Simulation summary

| crystal | symmetry | theory | remark | result |
|---|---|---|---|---|
| In2Ga3P3Te3 | Pmm2 | LDA | - | conventional cell volume (11 atoms) 283.2 Å³; volume per atom 25.75 Å³ |
| ZrAu₂Al | Immm, #71 | HSE03 | - | unit cell volume 144.5 Å³; number of formula units Z 2 |
| VReFe₄ | F4̄3m, #216 | rMS-RPBEl | doubtful | volume of the conventional unit cell 283.3 Å³; number of atoms in the cell 24 |
| B6NP2As3 | P3m1 | PBEsol | - | cell volume 140.3 Å³; number of atoms in the cell 12 |
| Zr₄C₂TeSe | P6̄m2, #187 | r²SCAN | - | unit cell volume 138.9 Å³; number of formula units Z 1 |
| Zn16TaNb7N24 | Pm | r²SCANh | - | unit cell volume (48 atoms) 601.0 Å³ |
| Ag₂AuTlTiS₄ | P4̄2m, #111 | PBEsol | - | unit-cell volume (Z = 1) 219.3 Å³ |
| BeCd₄Te₅ | I4̄, #82 | PET-OMat-S (machine-learned potential) | - | volume of the unit cell (Z = 2) 660.8 Å³ |
| Pd₃Ni₃Cd₂ | Pmmm, #47 | r²SCAN+rVV10 | - | cell volume V 113.3 Å³; number of atoms in the cell 8; volume per atom 14.16 Å³ |
| Mg₆Se₅Te | R3, #146 | LDA | - | unit cell volume (hexagonal axes, 36 atoms) 953.0 Å³ |
| TiRh₂Zn | Fm3̄m, #225 | r²SCAN | - | cell volume V 221.0 Å³; number of formula units Z 4 |
| fcc Sn | - | GFN1-xTB (tight binding) | - | volume of the conventional unit cell 80.64 Å³; number of atoms in the cell 4 |
| Zr₂CAs | R3m, #160 | PET-MAD-S 1.6 (machine-learned potential) | - | cell volume V (hexagonal axes) 196.9 Å³; number of atoms in the cell 12; volume per atom 16.41 Å³ |
| ZrSiS | I4/mmm, #139 | r²SCAN | - | volume of the unit cell 205.4 Å³; number of atoms in the cell 12; volume per atom 17.12 Å³ |
| CoInF₇ | P4/nmm, #129 | r²SCAN+U+rVV10 | - | unit cell volume 220.7 Å³; number of atoms in the cell 18 |
| Ba2Cu2VF12 | P-1 | r²SCAN+U | - | unit-cell volume (17 atoms) 229.0 Å³ |
| Au₃Cu | Pmmn, #59 | PET-OMat-S (machine-learned potential) | - | volume of the unit cell 132.3 Å³; number of formula units Z 2 |
| Li₂Al₂Te₃Se | C2, #5 | HSE06 | - | conventional cell volume 450.3 Å³; number of formula units Z 2 |
| BaSrZrTiO6 | Pmm2 | TPSS | - | volume of the conventional unit cell 136.8 Å³; number of formula units Z 1 |
| Zr₂WNi | P4/mmm, #123 | SevenNet-l3i5 (machine-learned potential) | - | volume of the conventional unit cell (4 atoms) 70.79 Å³ |
| Pt5Au | Cmmm | PBEsol | - | cell volume V (12 atoms) 184.0 Å³ |
| Mn2Ni4AlGe | P4/mmm | r²SCAN | - | unit cell volume (Z = 1) 95.76 Å³; volume per atom 11.97 Å³ |
| SrTiPt₂Ga | I4̄m2, #119 | HSE06 | - | unit cell volume (Z = 2) 201.3 Å³ |
| CdPTe₃ | C2/m, #12 | PBE+D3(BJ) | - | unit cell volume 598.7 Å³; number of formula units Z 4; volume per atom 29.94 Å³ |